Li2CdPbO4 [Imma, #74] (ordered, space group Imma, 62% unlike pairs) was studied in DFT (r2SCAN), where its calculated density equals 7.269 g/cm3, its average nearest-neighbour interatomic distance equals 2.186 Å, its cell length a equals 6.319 Å, its b lattice parameter equals 9.196 Å and its unit-cell parameter c equals 6.251 Å.

Within DFT (PBEsol), AgSnSiAs3 [P1] is found to have a calculated density of 5.414 g/cm3, an average nearest-neighbour interatomic distance of 2.425 Å, a cell length a of 7.053 Å, a b lattice parameter of 7.067 Å, a unit-cell parameter c of 7.145 Å and a mean bond length at the Sn site for 4-fold coordination of 2.648 Å.

Within DFT (r2SCAN), Ba3SrTa2O9 [P63/mmc] is found to have a calculated density of 6.70 g/cm3.

Within DFT (r2SCAN), ordered Ag2FeIn0.5Al0.5O4 [C2/m, #12] is found to have a calculated density of 6.69 g/cm3, a formation energy ΔE_cp relative to the most competing phases of 30 meV per atom and a cohesion energy of 4.48 eV per atom.

FeNbCuSiB amorphous alloy (atomic ratio Fe:Nb:Cu:Si:B = 79:2:1:4:14) was studied in DFT (r2SCAN) (remark: a learned potential made the glass), where its mass density (ρ) equals 7.35 g/cm3.

Zn(N3)2 [P21/c, #14] was studied in r²SCAN+rVV10, where its calculated density equals 2.66 g/cm3, its formation energy ΔE_cp relative to the most competing phases equals 405 meV per atom and its cohesion energy equals 4.00 eV per atom.

NaSrNb3Te3O18 [P-3m1, #164] was studied in DFT (r2SCAN), where its calculated density equals 5.02 g/cm3, its formation energy ΔE_cp relative to the most competing phases equals 53 meV per atom and its cohesion energy equals 5.08 eV per atom.

Within r²SCAN+rVV10, a-GeSeS (atomic ratio Ge:Se:S = 21:42:37) (remark: a learned potential made the glass) is found to have a mass density (ρ) of 3.378 g/cm3, a modulus of elasticity of 11.988 GPa, a mean number of nearest neighbours of 2.420, an average bond distance of 2.286 Å and an energy of formation ΔE_f of -0.127 eV per atom.

CoFeSiB amorphous alloy (atomic ratio Co:Fe:Si:B = 35:27:14:24) was studied in DFT (r2SCAN) (remark: a learned potential made the glass), where its mass density (ρ) equals 7.145 g/cm3, its mean number of nearest neighbours equals 11.8, its average bond distance equals 2.397 Å and its energy of formation ΔE_f equals -0.088 eV per atom.

Within r²SCAN+rVV10, a-ZrO2-Al2O3 (molar ratio 77.3:22.7) (remark: a learned potential made the glass) is found to have a mass density (ρ) of 4.76 g/cm3.

Within DFT (PBEsol), MoTe3O9 [P31c, #159] is found to have a calculated density of 5.77 g/cm3 and a formation energy ΔE_cp relative to the most competing phases of 37 meV per atom.

Pr5Sn3 [P63/mcm] (no spin) was studied in DFT (r2SCAN), where its calculated density equals 6.67 g/cm3 and its density of states at the Fermi level equals 0.718 per eV per atom.

Zr4Ir2N [Fd-3m, #227] was studied in DFT (r2SCAN), where its calculated density equals 10.58 g/cm3, its formation energy ΔE_cp relative to the most competing phases equals -15 meV per atom, its cohesion energy equals 7.17 eV per atom and its density of states at the Fermi level equals 0.74 per eV per atom.

Within DFT (r2SCAN), CrNi2Ir [Pmmn] is found to have a calculated density of 12.54 g/cm3, a formation energy ΔE_cp relative to the most competing phases of 81 meV per atom, a cohesion energy of 5.02 eV per atom and a density of states at the Fermi level of 1.20 per eV per atom.

Within r²SCAN+rVV10, ScAs3Se6 [P-6] is found to have a calculated density of 4.15 g/cm3, a formation energy ΔE_cp relative to the most competing phases of 86 meV per atom and a cohesion energy of 3.47 eV per atom.

Within DFT (r2SCAN), Zr2PbC [P63/mmc] is found to have a calculated density of 8.92 g/cm3, a formation energy ΔE_cp relative to the most competing phases of -37 meV per atom, a cohesion energy of 6.24 eV per atom and a density of states at the Fermi level of 0.41 per eV per atom. Experimentally, it has a density of 9.2 g/cm³ (M2AX (211 MAX phase), theoretical density from lattice parameters).

Within DFT (r2SCAN), ZnAu2Al [P4/mmm, #123] is found to have a calculated density of 12.76 g/cm3, an average nearest-neighbour interatomic distance of 2.740 Å, a cell length a of 4.428 Å, a unit-cell parameter c of 3.228 Å and an average distance from the Zn site to its 8 nearest neighbors of 2.740 Å.

Ba2YO4 [I4/mmm] was studied in DFT (r2SCAN), where its calculated density equals 5.51 g/cm3, its formation energy ΔE_cp relative to the most competing phases equals 115 meV per atom, its cohesion energy equals 5.69 eV per atom and its density of states at the Fermi level equals 0.57 per eV per atom.

Pb4SnSe5 [I4/m, #87] was studied in r²SCAN+rVV10, where its calculated density equals 7.81 g/cm3, its formation energy ΔE_cp relative to the most competing phases equals 12 meV per atom and its cohesion energy equals 3.56 eV per atom.

Within DFT (r2SCAN), Hf4Ta2TlB8Bi [C2/c, #15] is found to have a calculated density of 11.37 g/cm3, a formation energy ΔE_cp relative to the most competing phases of 67 meV per atom, a cohesion energy of 6.74 eV per atom and a density of states at the Fermi level of 0.26 per eV per atom.

Within r²SCAN+rVV10, BaRh2Bi2 [I4/mmm, #139] is found to have a calculated density of 9.68 g/cm3.

Sc6Te2S [P21/c, #14] was studied in DFT (r2SCAN), where its calculated density equals 4.53 g/cm3, its formation energy ΔE_cp relative to the most competing phases equals 61 meV per atom, its cohesion energy equals 4.55 eV per atom and its density of states at the Fermi level equals 0.76 per eV per atom.

Within r²SCAN+rVV10, a-In30.6Ga5.1Hf3.5O60.7 (remark: a learned potential made the glass) is found to have a mass density (ρ) of 6.969 g/cm3, a modulus of elasticity of 119.097 GPa, an average cation coordination of 5.637, an average bond distance of 2.130 Å and an energy of formation ΔE_f of -2.010 eV per atom.

Fe11Co2Pt3 [Pm-3m] was studied in DFT (r2SCAN), where its calculated density equals 10.82 g/cm3, its formation energy ΔE_cp relative to the most competing phases equals 29 meV per atom, its cohesion energy equals 5.05 eV per atom and its density of states at the Fermi level equals 0.60 per eV per atom.

inverse Heusler Fe2CoGa was studied in OFR2, where its calculated density equals 8.81 g/cm3 and its density of states at the Fermi level equals 0.87 per eV per atom.

ordered Cd0.5Hg0.5Ge0.5Si0.5P2 [I-4, #82] was studied in hybrid DFT (HSE06), where its calculated density equals 5.129 g/cm3, its average nearest-neighbour interatomic distance equals 2.340 Å, its cell length a equals 5.706 Å, its unit-cell parameter c equals 10.69 Å, its mean bond length at the Cd site for 4-fold coordination equals 2.564 Å and its mean bond length at the Hg site for 4-fold coordination equals 2.557 Å.

CdPo [F-43m, #216] was studied in r²SCAN+rVV10, where its calculated density equals 7.08 g/cm3, its formation energy ΔE_cp relative to the most competing phases equals -179 meV per atom, its cohesion energy equals 2.19 eV per atom and its density of states at the Fermi level equals 0.002 per eV per atom. Measurements on it find a density of 7.2 g/cm³ (sphalerite).

Cr4IrRhSi2 [P-4m2] was studied in DFT (PBEsol) (remark: doubtful), where its calculated density equals 9.559 g/cm3, its average nearest-neighbour interatomic distance equals 2.502 Å, its cell length a equals 4.096 Å, its unit-cell parameter c equals 5.792 Å and its average distance from the Cr site to its 8 nearest neighbors equals 2.508 Å.

Within r²SCAN+rVV10, Mg3SbN [Pm-3m, #221] is found to have a calculated density of 4.26 g/cm3, a formation energy ΔE_cp relative to the most competing phases of -57 meV per atom and a cohesion energy of 3.39 eV per atom.

amorphous Ta61Nb17Bi11Ge11 oxide was studied in r²SCAN+rVV10 (remark: a learned potential made the glass), where its mass density (ρ) equals 6.69 g/cm3.

Within a learned potential, a-GeTe (atomic ratio Ge:Te = 19:81) is found to have a mass density (ρ) of 5.410 g/cm3, an atomic density of 27.808 atoms/nm³ and a mean number of nearest neighbours per atom of 2.566.

Within DFT (r2SCAN), Sc4NiIn3 [P4/mmm, #123] (ferromagnetic (110) planes stacked antiferromagnetically) is found to have a calculated density of 5.850 g/cm3 and an average nearest-neighbour interatomic distance of 2.975 Å.